Simulation summary

When RuIr3 (space group Pm-3m) is calculated with GGA-PBEsol, the calculated density is 20.27 g cm⁻³, the mean NN distance is 2.698 Å, the unit-cell parameter a is 3.815 Å and the mean bond length between the Ru site and its 12 nearest neighbours is 2.698 Å.
We ran r²SCAN on sodium mercury indium telluride (Na₃Hg₂In₃Te₈) (space group P-4) and found that its calculated density is 5.063 g cm⁻³, its mean NN distance is 2.859 Å, its unit-cell parameter a is 6.937 Å, its cell length c is 12.51 Å and its mean bond length between the Na site and its 4 nearest neighbours is 3.036 Å.
When intermetallic La₃Os (space group Pnma) is calculated with r²SCAN, the calculated density is 8.03 g cm⁻³, the energy relative to competing phases is 20 meV atom⁻¹, the atomization energy per atom is 5.13 eV per atom and the DOS at EF is 1.12 per eV per atom.
When PHSF₂ (space group P2₁/c) is calculated with r²SCAN+rVV10, the calculated density is 2.15 g cm⁻³, the energy relative to competing phases is 15 meV atom⁻¹ and the atomization energy per atom is 3.61 eV per atom.
When intermetallic Ir₂CuAl (space group P4mm) is calculated with r²SCAN, the calculated density is 14.91 g cm⁻³, the mean NN distance is 2.513 Å, the unit-cell parameter a is 2.902 Å, the cell length c is 6.281 Å and the mean bond length between the Ir site and its 13 nearest neighbours is 2.754 Å.
We ran r²SCAN+rVV10 on (Zr₀.₆₇Ti₀.₃₃)O₂ glass (remark: a learned potential made the glass) and found that its mass density (ρ) is 5.027 g cm⁻³, its Young's modulus of elasticity is 135.132 GPa, its avg. CN of cations is 6.270, its mean nearest-neighbour bond distance is 2.077 Å and its energy of formation from the elements is -3.543 eV per atom.
When P/Al-doped SiO₂ glass (15 cation % P and 6 cation % Al) is calculated with r²SCAN+rVV10 (remark: a learned potential made the glass), the mass density (ρ) is 2.312 g cm⁻³, the Young's modulus of elasticity is 68.825 GPa, the avg. CN of cations is 4.036, the mean nearest-neighbour bond distance is 1.619 Å and the energy of formation from the elements is -2.861 eV per atom.
We ran r²SCAN+rVV10 on Si₁₉B₁₁.₉Al₆.₃O₅₇N₅.₆ glass (remark: a learned potential made the glass) and found that its mass density (ρ) is 2.250 g cm⁻³, its Young's modulus of elasticity is 66.242 GPa, its avg. CN of cations is 3.661, its mean nearest-neighbour bond distance is 1.588 Å and its energy of formation from the elements is -2.648 eV per atom.
We ran r²SCAN+U+rVV10 on Sr₂CoO₃Cl (space group Cmme) and found that its calculated density is 4.90 g cm⁻³ and its energy relative to competing phases is 9 meV atom⁻¹.
When cesium iron iodide (Cs₃FeI₅) (space group I4/mcm) is calculated with r²SCAN+U+rVV10, the calculated density is 4.37 g cm⁻³ and the energy relative to competing phases is -3 meV atom⁻¹.
When zirconium tin oxide (ZrSnO₄) (space group P2/c) is calculated with r²SCAN, the calculated density is 6.21 g cm⁻³, the energy relative to competing phases is 40 meV atom⁻¹ and the atomization energy per atom is 6.15 eV per atom.
We ran r²SCAN on palladium indium sulfide (PdIn₅S₈) (space group F-43m) and found that its calculated density is 4.94 g cm⁻³.
When hafnium iron silver arsenide (HfFe₃Ag₂As₄) (space group P2₁/m) is calculated with r²SCAN+rVV10, the calculated density is 8.57 g cm⁻³, the energy relative to competing phases is 77 meV atom⁻¹, the atomization energy per atom is 4.25 eV per atom and the DOS at EF is 0.43 per eV per atom.
We ran r²SCAN on α-Sr₂VO₄ and found that its calculated density is 5.26 g cm⁻³, its energy relative to competing phases is -8 meV atom⁻¹ and its DOS at EF is 0.25 per eV per atom.
We ran r²SCAN on tantalum copper carbide (Ta₅CuC₄) (space group P6₃/mmc) and found that its calculated density is 13.85 g cm⁻³, its energy relative to competing phases is 113 meV atom⁻¹, its atomization energy per atom is 7.94 eV per atom and its DOS at EF is 0.43 per eV per atom.
When Al6P2As3Sb (space group Pmm2) is calculated with r²SCAN, the calculated density is 3.426 g cm⁻³, the mean NN distance is 2.429 Å, the unit-cell parameter a is 4.025 Å, the b-axis length is 12.10 Å, the cell length c is 5.674 Å and the mean bond length between the Al site and its 4 nearest neighbours is 2.467 Å.